At the r²SCAN level, LaAgSi (space group P63/mmc) shows an unscreened intraband plasma energy of 1.89 eV, a minimum unscreened plasma energy over polarizations of 0.95 eV, a ħω of the lowest plasmon of 12.72 eV, a solar energy absorption of an opaque layer of 50 %, a T_vis of a 10 nm film of 34 % and a hyperbolic window width of 0.04 eV.
According to r²SCAN, La6Ag2Au (space group #164) has an unscreened intraband plasma energy of 3.18 eV, a minimum unscreened plasma energy over polarizations of 3.02 eV, a ħω of the lowest plasmon of 10.00 eV, a Q_LSP (−ε′/ε″) at 633 nm of 0.61, a solar energy absorption of an opaque layer of 34 % and a T_vis of a 10 nm film of 27 %.
According to r²SCAN, Y2AuSe (space group Cmcm) has an unscreened intraband plasma energy of 3.33 eV, a minimum unscreened plasma energy over polarizations of 1.84 eV, a ħω of the lowest plasmon of 14.25 eV, a Q_LSP (−ε′/ε″) at 633 nm of 0.37, a solar energy absorption of an opaque layer of 48 % and a T_vis of a 10 nm film of 51 %.
At the r²SCAN level, Au2Zn2Al (space group #36) shows an unscreened intraband plasma energy of 5.88 eV, a minimum unscreened plasma energy over polarizations of 4.29 eV, a ħω of the lowest plasmon of 12.85 eV, a Q_LSP (−ε′/ε″) at 633 nm of 0.58, a solar energy absorption of an opaque layer of 28 % and a T_vis of a 10 nm film of 22 %.
According to r²SCAN, Ca5Ga6 (space group #65) has an unscreened intraband plasma energy of 3.43 eV, a minimum unscreened plasma energy over polarizations of 2.10 eV, a ħω of the lowest plasmon of 12.34 eV, a Q_LSP (−ε′/ε″) at 633 nm of 0.24, a solar energy absorption of an opaque layer of 47 % and a T_vis of a 10 nm film of 33 %.
According to r²SCAN, Pd3Au3InAl2 (space group #189) has an unscreened intraband plasma energy of 5.50 eV, a minimum unscreened plasma energy over polarizations of 5.33 eV, a Q_LSP (−ε′/ε″) at 633 nm of 0.46, a solar energy absorption of an opaque layer of 35 %, a T_vis of a 10 nm film of 28 % and a hyperbolic window width of 0.00 eV.
At the r²SCAN level, Mo2Fe3Ge (space group #166) shows an unscreened intraband plasma energy of 3.80 eV, a minimum unscreened plasma energy over polarizations of 3.39 eV, a ħω of the lowest plasmon of 20.96 eV, a solar energy absorption of an opaque layer of 40 %, a T_vis of a 10 nm film of 17 % and a hyperbolic window width of 0.00 eV.
According to r²SCAN, V2MoRh (space group #123) has an unscreened intraband plasma energy of 4.30 eV, a ħω of the lowest plasmon of 10.96 eV, a Q_LSP (−ε′/ε″) at 633 nm of 0.24, a solar energy absorption of an opaque layer of 33 %, a T_vis of a 10 nm film of 13 % and a hyperbolic window width of 0.00 eV.
According to r²SCAN+rVV10, In3SnBi2 (space group #15) has an unscreened intraband plasma energy of 5.06 eV, a minimum unscreened plasma energy over polarizations of 4.44 eV, a ħω of the lowest plasmon of 11.94 eV, a Q_LSP (−ε′/ε″) at 633 nm of 0.73, a solar energy absorption of an opaque layer of 22 % and a T_vis of a 10 nm film of 11 %.
According to r²SCAN, SrIrGe (space group #194) has an unscreened intraband plasma energy of 4.98 eV, a minimum unscreened plasma energy over polarizations of 2.44 eV, a ħω of the lowest plasmon of 13.81 eV, a Q_LSP (−ε′/ε″) at 633 nm of 0.16 and a solar energy absorption of an opaque layer of 44 %.
According to r²SCAN, SrCo3Ge2 (space group #194) has an unscreened intraband plasma energy of 3.44 eV, a minimum unscreened plasma energy over polarizations of 1.21 eV, a ħω of the lowest plasmon of 14.83 eV, a Q_LSP (−ε′/ε″) at 633 nm of 0.23, a solar energy absorption of an opaque layer of 45 % and a T_vis of a 10 nm film of 38 %.
According to r²SCAN, Ag4Zn2Ga5 (space group #12) has an unscreened intraband plasma energy of 7.66 eV, a minimum unscreened plasma energy over polarizations of 6.54 eV, a ħω of the lowest plasmon of 11.60 eV, a Q_LSP (−ε′/ε″) at 633 nm of 1.5, a solar energy absorption of an opaque layer of 17 % and a T_vis of a 10 nm film of 18 %.
According to r²SCAN, Sc2NbRh5B2 (space group #127) has an unscreened intraband plasma energy of 3.89 eV, a minimum unscreened plasma energy over polarizations of 1.94 eV, a ħω of the lowest plasmon of 20.52 eV, a solar energy absorption of an opaque layer of 45 %, a T_vis of a 10 nm film of 20 % and a hyperbolic window width of 0.00 eV.
According to r²SCAN, YMg5Pd2 (space group #71) has an unscreened intraband plasma energy of 5.40 eV, a minimum unscreened plasma energy over polarizations of 5.09 eV, a ħω of the lowest plasmon of 10.28 eV, a Q_LSP (−ε′/ε″) at 633 nm of 1.5, a solar energy absorption of an opaque layer of 23 % and a T_vis of a 10 nm film of 38 %.
At the r²SCAN level, Ni3CuGa2 (space group P-3m1) shows an unscreened intraband plasma energy of 5.74 eV, a minimum unscreened plasma energy over polarizations of 5.26 eV, a ħω of the lowest plasmon of 14.90 eV, a Q_LSP (−ε′/ε″) at 633 nm of 0.40, a solar energy absorption of an opaque layer of 37 % and a T_vis of a 10 nm film of 38 %.
According to r²SCAN, Ba2InSn3 (space group #8) has an unscreened intraband plasma energy of 2.87 eV, a minimum unscreened plasma energy over polarizations of 2.65 eV, a ħω of the lowest plasmon of 10.25 eV, a solar energy absorption of an opaque layer of 57 %, a T_vis of a 10 nm film of 26 % and a hyperbolic window width of 0.00 eV.